Calculated properties

Zn2AuAgSr (space group Imm2) by r2SCAN => formation energy -0.37 eV/atom
Al21Pt8 (space group I41/a) by r2SCAN => volume 15.5 Å³/atom
iron aluminate (space group Fd-3m) by r2SCAN => density 4.29 g/cm³, energy above competing phases 49 meV/atom, cohesive energy 6.04 eV/atom [lab value: density 4.258 g/cm³ (hercynite, 298 K, X-ray cell volume)]
Mn7Ca2P4 (space group Pmn21) by r2SCAN => nearest neighbours (Mn–P) 2.35 Å, nearest neighbours (Ca–P) 2.88 Å
PdSc2Sb3 (space group P-4m2), -1.5% isotropic strain within the (001) plane by HSE06 => density of states within about 0.2 eV of the Fermi level 0.422 states/eV per atom
Sn2PtSr (space group Cmcm) by r2SCAN => resistivity times mean free path along worst axis 28.9 ×10⁻¹⁶ Ω m²
Pd6YSb (space group P4/mmm) by OFR2 (remark: doubtful: it includes the strain energy of another functional's geometry) => formation energy -0.59 eV/atom
ZnNi9O10 (space group P-1) by r2SCAN+U and HSE06 => highest polar longitudinal frequency 591 cm-1
Al2Pd3NiMg2 (space group I4mm) by PBEsol => bulk modulus 124 GPa
Zn6CuV (space group Amm2) by r2SCAN => states at the Fermi level 0.27 per eV per atom
Ge-doped In2O3 glass (5 cation % Ge) by r2SCAN+rVV10 (remark: a learned potential made the glass) => electronic dielectric constant 4.50, static dielectric constant 16.6
V2CSb (space group P63/mmc) by r2SCAN => shear modulus 58 GPa, Young's modulus 154 GPa
HgNa3F6 (space group R3), Au at the Hg position (AuHg), 1/4 substitution by HSE06 (remark: doubtful: it includes the strain energy of another functional's geometry) => substitution energy -2.42 eV
VFe2C (space group Pna21), -2.25% uniaxial strain along [100] by r2SCAN (remark: doubtful) => volume 10.0 Å³/atom
calcium hydroxychloride (space group P63mc), interstitial Ca (Ca_{i}), Δμ at the growth limit of lowest defect ΔH_f by r2SCAN with HSE06 band edges (remark: further charges may be stable) => formation energy with Fermi level in mid gap 2.28 eV
BiRbSeTe (space group R3m) by PBEsol => volume 34.4 Å³/atom
RbGe3As3 (space group Pnma), O at the As position (OAs), Wyck. 4c, x/a = 0.12, y/b = 0.25, z/c = 0.42 by HSE06 (remark: further charges may be stable) => transition level above valence band (+1/-1) 0.69 eV, transition level below conduction band (+1/-1) 0.53 eV
Ta6MnIn (space group Pm-3) by r2SCAN => reflectance (450 nm) 57 %, reflectance (550 nm) 63 %, reflectance (633 nm) 66 %, reflectance (650 nm) 65 %
Ca2RhZn6 (space group R-3m) by r2SCAN => highest vibration at Γ, without the longitudinal shift 247 cm⁻¹, lowest optical vibration 48 cm⁻¹, frequency of Ca in step with its own copies 172.7 cm⁻¹
LiNbTcBi (space group F-43m), carriers: holes by full matrix elements in PBEsol, on HSE06's bands => hole mobility from full matrix elements 250 cm²/(V s)
V2NiSi2 (space group P4/mbm) by PBEsol => lowest optical phonon at the zone centre (negative if imaginary) 125.2 cm⁻¹, resistivity from phonons at 300 K (in the basal plane) 62.15 μΩ cm, resistivity from phonons at 300 K (along c) 60.22 μΩ cm, electron-phonon coupling constant λ 0.414, electrons' mean free path at 300 K 2.942 nm
Hf8C5N3 (space group R-3m) by r2SCAN => plasma frequency 6.14 eV, rms Fermi velocity 9.84 ×10⁵ m/s, resistivity times mean free path 13.0 ×10⁻¹⁶ Ω m², lowest plasma frequency 6.07 eV, highest plasma frequency 6.17 eV, resistivity times mean free path along best axis 12.9 ×10⁻¹⁶ Ω m²
AlHo2Si2 (space group Immm) by r2SCAN => reflectance (450 nm) 49 %, reflectance (550 nm) 50 %, reflectance (633 nm) 51 %, reflectance (650 nm) 51 %
CrGeSe3 (space group R-3), temperature: 600 K by r2SCAN+rVV10 => median speed (heat carriers along the worst direction) 1.4 km/s, median lifetime (heat carriers along the worst direction) 37 ps
Cu5Ni6Nb (space group P2/m) by r2SCAN => states at the Fermi level per eV per atom of its element (Nb 4d) 0.67, states at the Fermi level per eV per atom of its element (Ni 3d) 0.52, states at the Fermi level per eV per atom of its element (Cu 3d) 0.14
FeIr2 (space group Cmcm) by r2SCAN => electrons per atom (filled shells, Fe 3d) 6.6, band centre from the Fermi level (filled shells, Fe 3d) -3.27 eV, electrons per atom (filled shells, Ir 5d) 7.9, band centre from the Fermi level (filled shells, Ir 5d) -3.79 eV
a-Si0.69Mg0.31OxNy (N/(N+O) = 0.5) by r2SCAN+rVV10 (remark: a learned potential made the glass; this method failed its lab check; its conductivities tend to be low) => Allen-Feldman thermal conductivity (100 K) 0.485 W/(m K), Allen-Feldman thermal conductivity (150 K) 0.743 W/(m K), Allen-Feldman thermal conductivity (200 K) 0.932 W/(m K), Allen-Feldman thermal conductivity (250 K) 1.07 W/(m K), Allen-Feldman thermal conductivity (400 K) 1.31 W/(m K), Allen-Feldman thermal conductivity (500 K) 1.39 W/(m K)
HfIn2O5 (space group Pnma) by HSE06 => magnetic moment 0.00 μB/atom
IrNiSi (space group F-43m) by r2SCAN => resistivity at 300 K 4.3 μΩ cm
Ru9WV2 (space group R3m) by r2SCAN => states at the Fermi level 1.06 per eV per atom
Cu2O (space group Pn-3m), Cl on O's site next to Zn on Cu's site by HSE06 => binding energy (positive if they attract) (Fermi level at mid-gap) 0.51 eV, binding energy (positive if they attract) (between neutral defects) 1.25 eV
AuHf2C (space group R-3m) by r2SCAN => nearest neighbours (Hf–C) 2.29 Å, nearest neighbours (Hf–Au) 2.93 Å